Simulation summary

compound & method & remark & result & lab value \\
\hline
ZnTe/Zn0.1875Cd0.8125Se0.9375Te0.0625 heterojunction, coherently strained to (001)-oriented ZnTe & HSE06 + SOC & - & conduction band offset of the second layer with respect to the first layer -1.26 eV; valence band offset of the first layer with respect to the second layer 0.677 eV; calculated bandgap of the first layer 1.99 eV; calculated bandgap of the second layer 1.40 eV & - \\
Si0.46875Ge0.53125/Si0.96875Ge0.03125 heterojunction, coherently strained to (001)-oriented Si & HSE06 + SOC & - & conduction band offset of the second layer with respect to the first layer -0.179 eV; valence band offset of the first layer with respect to the second layer 0.518 eV; calculated bandgap of the first layer 0.758 eV; calculated bandgap of the second layer 1.097 eV & - \\
Ba0.5Ca0.5Sn0.25Ti0.75O3/BaTiO3 heterojunction, coherently strained to (001)-oriented BaTiO3 & a dielectric-dependent hybrid + SOC & this method failed a lab check: barrier for electrons & conduction band offset of the second layer with respect to the first layer -0.096 eV & - \\
In0.9375Al0.0625As0.375P0.625/InP heterojunction, coherently strained to (001)-oriented InP & HSE06 + SOC & - & conduction band offset of the second layer with respect to the first layer 0.093 eV; valence band offset of the first layer with respect to the second layer 0.205 eV; calculated bandgap of the first layer 1.086 eV; calculated bandgap of the second layer 1.384 eV & - \\
Hg0.3125Mg0.6875S0.75Se0.1875Te0.0625/Hg0.1875Cd0.8125S0.6875Se0.3125 on InP(001) & HSE06 + SOC & - & conduction band offset of the second layer with respect to the first layer -0.528 eV; valence band offset of the first layer with respect to the second layer -0.209 eV; calculated bandgap of the first layer 2.163 eV; calculated bandgap of the second layer 1.426 eV & - \\
Si0.3125Ge0.6875/Si0.15625Ge0.84375 heterojunction, coherently strained to (001)-oriented Si0.25Ge0.75 & HSE06 + SOC & - & conduction band offset of the second layer with respect to the first layer 0.135 eV; valence band offset of the first layer with respect to the second layer -0.138 eV; calculated bandgap of the first layer 0.902 eV; calculated bandgap of the second layer 0.899 eV & - \\
In0.5625Ga0.4375As0.1875P0.8125/In0.4375Al0.3125Ga0.25As heterojunction, coherently strained to (001)-oriented InP & HSE06 + SOC & - & conduction band offset of the second layer with respect to the first layer -0.0445 eV; valence band offset of the first layer with respect to the second layer -0.0758 eV; calculated bandgap of the first layer 1.21 eV; calculated bandgap of the second layer 1.09 eV & - \\
Zn0.375Cd0.625S0.0625Se0.9375/Al0.125Ga0.875As0.5Sb0.5 heterojunction, coherently strained to (110)-oriented ZnS0.25Te0.75 & HSE06 + SOC & this method failed a lab check: barrier for electrons & conduction band offset of the second layer with respect to the first layer 0.467 eV & - \\
InAs/AlSb heterojunction, coherently strained to (110)-oriented GaSb & HSE06 + SOC & - & conduction band offset of the second layer with respect to the first layer 1.422 eV; valence band offset of the first layer with respect to the second layer -0.242 eV; calculated bandgap of the first layer 0.253 eV; calculated bandgap of the second layer 1.433 eV & the interface of AlSb with InAs: conduction band offset = 1.35 eV (in size), valence band offset = 0.18 eV (AlSb's edge is the higher, (001) face) \\
Al0.125Ga0.875As/In0.125Ga0.875As heterojunction, coherently strained to (001)-oriented GaAs & HSE06 + SOC & - & conduction band offset of the second layer with respect to the first layer -0.216 eV; valence band offset of the first layer with respect to the second layer -0.134 eV; calculated bandgap of the first layer 1.44 eV; calculated bandgap of the second layer 1.09 eV & - \\
In0.875Al0.125As/In0.5625Ga0.4375As on InAs0.4375P0.5625(110) & HSE06 + SOC & - & conduction band offset of the second layer with respect to the first layer -0.159 eV; valence band offset of the first layer with respect to the second layer -0.029 eV; calculated bandgap of the first layer 0.601 eV; calculated bandgap of the second layer 0.413 eV & - \\
In0.0625Al0.625Ga0.3125As/GaAs on GaAs(001) & HSE06 + SOC & - & conduction band offset of the second layer with respect to the first layer -0.276 eV; valence band offset of the first layer with respect to the second layer -0.323 eV; calculated bandgap of the first layer 1.903 eV; calculated bandgap of the second layer 1.304 eV & - \\